r2SCAN run on PtZn₄ [Im3̄m] finished: real dielectric function ε1(633 nm) = 21, ε″(633 nm) = 49
r2SCAN run on Ho2ReB6 [Pbam] finished: real dielectric function ε1(633 nm) = 10, ε″(633 nm) = 12
r2SCAN run on Pt₂Au₃ [R3̄m] finished: real dielectric function ε1(633 nm) = -12, ε″(633 nm) = 16
r2SCAN run on Hf₃Rh₂Ga₃ [P6̄2m] finished: real dielectric function ε1(633 nm) = -0.12, ε″(633 nm) = 26
r2SCAN run on Ba₄Pt₃Au [Pmm2] finished: real dielectric function ε1(633 nm) = 8.2, ε″(633 nm) = 13
r2SCAN run on Rh₂CrGe [I4/mmm] finished: real dielectric function ε1(633 nm) = 14, ε″(633 nm) = 37
r2SCAN run on Ba2LuO4 [I4/mmm] finished: real dielectric function ε1(633 nm) = -1.0, ε″(633 nm) = 0.68
r2SCAN run on Mg₅Au₄Al₄ [I4/m] finished: real dielectric function ε1(633 nm) = -21, ε″(633 nm) = 21
r2SCAN run on ScCuAl₅ [P4/mmm] finished: real dielectric function ε1(633 nm) = 7.4, ε″(633 nm) = 29
r2SCAN run on Sc₄MgZn₅ [P4/mmm] finished: real dielectric function ε1(633 nm) = -3.0, ε″(633 nm) = 19
r2SCAN run on MoFe₂B₄ [Immm] finished: real dielectric function ε1(633 nm) = 6.7, ε″(633 nm) = 25
r2SCAN run on Y3Ru [Pnma] finished: real dielectric function ε1(633 nm) = 2.7, ε″(633 nm) = 21
r2SCAN run on YMgRh2 [Fm-3m] finished: real dielectric function ε1(633 nm) = -5.0, ε″(633 nm) = 17
r2SCAN run on Sc₃NiPt₂ [P4/mmm] finished: real dielectric function ε1(633 nm) = -5.2, ε″(633 nm) = 7.3
r2SCAN run on Y₃Ag₂Zn₉ [Immm] finished: real dielectric function ε1(633 nm) = -10, ε″(633 nm) = 18
r2SCAN run on Sc₃Au₂Sn₃ [P6̄2m] finished: real dielectric function ε1(633 nm) = -3.4, ε″(633 nm) = 21
r2SCAN run on CoMn2S4 [Fd-3m] finished: real dielectric function ε1(633 nm) = 5.4, ε″(633 nm) = 5.8
r2SCAN run on Cu3Zn [Imm2] finished: real dielectric function ε1(633 nm) = -20, ε″(633 nm) = 10
r2SCAN run on ScHf2AgN [P4/mmm] finished: real dielectric function ε1(633 nm) = 6.5, ε″(633 nm) = 18
r2SCAN run on TiVMnCo [P4mm] finished: real dielectric function ε1(633 nm) = 18, ε″(633 nm) = 38
r2SCAN+U run on BaNdCo₂O₅ [P4/mmm] finished: real dielectric function ε1(633 nm) = 3.9, ε″(633 nm) = 0.81
r2SCAN run on Sc₂MgCu₂ [P4/mbm] finished: real dielectric function ε1(633 nm) = -6.0, ε″(633 nm) = 15
r2SCAN run on BaCuZnGa [R3m] finished: real dielectric function ε1(633 nm) = -6.1, ε″(633 nm) = 14
r2SCAN run on MgTa₄Rh₅ [P4/mmm] finished: real dielectric function ε1(633 nm) = 1.9, ε″(633 nm) = 27